Computed values

Q: What does r2SCAN meta-GGA give for tetragonal Y₂Ru₅GeSi₂ [P4/mbm]?
A: The yttrium 4d occupation number per atom is 2.0, the yttrium 4d band centre (filled states only, Fermi level at zero) is -2.58 eV, the ruthenium 4d occupation number per atom is 7.5, the ruthenium 4d band centre (filled states only, Fermi level at zero) is -2.27 eV, the germanium 4s occupation number per atom is 1.3 and the germanium 4s band centre (filled states only, Fermi level at zero) is -9.22 eV.

Task: estimate the r2SCAN shifted to the HSE06 gap + SOC result for trigonal K₃At₂Cl [P3̄m1].
Answer: long-wavelength refractive index 1.78, optical dielectric constant 3.17, real part of the complex refractive index at 589 nm 1.84, double refraction at long wavelengths 0.009, 589 nm birefringence 0.008 and constringence 17

Task: estimate the r2SCAN meta-GGA result for Bi5Cu4S10 [C2/m].
Answer: width of the photon-energy range with indefinite permittivity 0.17 eV, CIE 1976 a,b chroma 3, lightness in CIE L*a*b* colour space 69.2, a* 0.00, CIELAB b* -3 and minimum principal-axis plasma energy ħω_p,min 0.47 eV

Task: estimate the HSE06 hybrid DFT result for tetragonal HfSnO₄ [I4̄m2] (under biaxial strain of +0.8% in the (110) plane).
Answer: theoretical bandgap 4.86 eV

Task: estimate the r2SCAN meta-GGA result for the Ge_Si–V_N pair in β-trisilicon tetranitride.
Answer: binding energy of the complex (positive means attraction) for (Ge_Si-V_N)[3+] from Ge_Si[0] + V_N[3+] 0.25 eV, binding energy of the complex (positive means attraction) for (Ge_Si-V_N)[+] from Ge_Si[0] + V_N[+] 0.96 eV, binding energy of the complex (positive means attraction) for (Ge_Si-V_N)[0] from Ge_Si[0] + V_N[0] 1.23 eV, binding energy of the complex (positive means attraction) for (Ge_Si-V_N)[-] from Ge_Si[0] + V_N[-] 1.29 eV, binding energy of the complex (positive means attraction) for (Ge_Si-V_N)[2-] from Ge_Si[0] + V_N[2-] 1.58 eV and binding energy of the complex (positive means attraction) for (Ge_Si-V_N)[3-] from Ge_Si[2-] + V_N[-] 1.21 eV

Task: estimate the MS0 result for rhombohedral Sc₆WO₁₂ [R3̄].
Answer: theoretical Eg^dir 3.712 eV

Q: What does r2SCAN with HSE06 band edges give for F on Se's site in Cu2InAlSe4 [I-4] (in the growth that favours it most)?
A: The charge-state +1 formation energy (EF at the VB maximum) is 1.11 eV and the charge-state -1 formation energy (EF at the VB maximum) is 3.15 eV.

Task: estimate the r2SCAN meta-GGA result for the a-SiO₂/a-HfO₂ interface with AlO_x interlayer (remark: a learned potential made the glass).
Answer: extra thickness 1.96 Å and ΔE per cation vs. crystalline oxide 0.407 eV

Task: estimate the r2SCAN with HSE06 band edges result for the point defect Ga_Ge in monoclinic Al₄GeO₈ [C2/m] (growth conditions most conducive to defect formation) (remark: further charges may be stable).
Answer: charge-state +1 formation energy (EF at the VB maximum) 2.34 eV, charge-state 0 formation energy (EF at the VB maximum) 1.39 eV and charge-state -1 formation energy (EF at the VB maximum) 3.17 eV

Task: estimate the r2SCAN+rVV10 with HSE06 band edges result for the point defect Br_Se in orthorhombic diyttrium triselenide [Fddd] (Wyckoff position 16e (0.37, 0.12, 0.12), at the chemical potential limit most favorable to the defect).
Answer: formation energy with the Fermi level at midgap -0.58 eV

Task: estimate the r2SCAN meta-GGA result for a cubic DyCu₄Au(111) slab [F4̄3m] (terminated by 3 Cu over Au and, on the other side, terminated by Dy over Cu).
Answer: mean specific surface energy 1.53 J m⁻² and average isotropic surface stress (positive = tensile) 1.8 N/m

Task: estimate the r2SCAN meta-GGA result for TaNbB [Cmcm].
Answer: ρλ product along the least favorable axis 15.8 ×10⁻¹⁶ Ω m²

Q: What does r2SCAN+rVV10 give for triclinic C₂H₇ClN₄O₄S [P1̄]?
A: The E_form is -0.27 eV atom⁻¹.

Q: What does r2SCAN meta-GGA give for tetragonal Hf₄MoPd [P4/mmm]?
A: The ε2^inter(0.5 eV) is 68, the ε2^inter(0.75 eV) is 56, the ε2^inter(1 eV) is 39, the ε2^inter(1.25 eV) is 31, the ε2^inter(1.5 eV) is 22 and the ε2^inter(2 eV) is 17.

Q: What does HSE06 + SOC give for Ag2GeSiTe4 [Fmm2]?
A: The intrinsic thermopower at 300 K is -147 μV K⁻¹, the intrinsic thermopower at 600 K is -81 μV K⁻¹ and the intrinsic thermopower at 900 K is -66 μV K⁻¹.

Task: estimate the r2SCAN+rVV10 result for monoclinic CrGeS₃ [P2₁/m].
Answer: electron effective mass parallel to the layers 2.2 m0, electron density-of-states effective mass 4.2 m0, effective conduction band density of states (300 K) 2.2e+20 cm^-3, splitting between the lowest CB and the next like-spin CB 0.00 eV, mh 1.5 m0 and hole effective mass parallel to the layers 1.3 m0

Task: estimate the HSE06 hybrid DFT result for trigonal PdAuIn₂ [P3̄m1].
Answer: average volume per atom 21.5 Å³/atom

Q: What does r2SCAN + SOC give for mobile electrons in hexagonal Ba₃SbBO₃ [P6₃/mmc]?
A: The thermopower at 900 K for a doping level of 1e+18 cm⁻³ is -763 μV K⁻¹, the thermopower at 900 K for a doping level of 1e+19 cm⁻³ is -565 μV K⁻¹, the thermopower at 900 K for a doping level of 1e+20 cm⁻³ is -368 μV K⁻¹ and the thermopower at 900 K for a doping level of 1e+21 cm⁻³ is -180 μV K⁻¹.

Task: estimate the r2SCAN+rVV10 result for orthorhombic TlTaSe₃ [Pnma].
Answer: electron density-of-states effective mass 1.4 m0, effective conduction band density of states (300 K) 4e+19 cm^-3, energy separation to the next conduction band 0.00 eV, mh 1.5 m0, hole DOS mass mdh 2.6 m0 and 300 K effective density of valence-band states NV 1.1e+20 cm^-3

Q: What does r2SCAN meta-GGA give for monoclinic Ba₆Rh₂Au [C2/m]?
A: The average QTAIM atomic volume of Ba is 42.2 Å³, the average QTAIM atomic volume of Rh is 44.4 Å³ and the average QTAIM atomic volume of Au is 57.5 Å³.

Q: What does r2SCAN+rVV10 give for rhombohedral LaMn₄Se₈ [R3̄m]?
A: The lanthanum 5d occupation number per atom is 1.7, the lanthanum 4f occupation number per atom is 0.2, the lanthanum 4f band centre (filled states only, Fermi level at zero) is -1.86 eV, the manganese 3d occupation number per atom is 5.3, the manganese 3d band centre (filled states only, Fermi level at zero) is -3.54 eV and the selenium 4p occupation number per atom is 4.6.

Task: estimate the r2SCAN+U result for monoclinic BaVF₅ [C2/c].
Answer: V quadrupolar coupling constant CQ (absolute value) 7.06 MHz and position of the highest-frequency peak in the vanadium NQR spectrum 1.36 MHz

Task: estimate the r2SCAN+rVV10 result for a monoclinic titanium triselenide(100) slab [P2₁/m] (terminated by Se over Se and Ti, from the bulk band edges).
Answer: surface electron affinity (EA) 4.62 eV

Task: estimate the PBEsol+SOC result for Ba2VO4 [I4/mmm].
Answer: magnetic moment per atom 0.11 Bohr magnetons per atom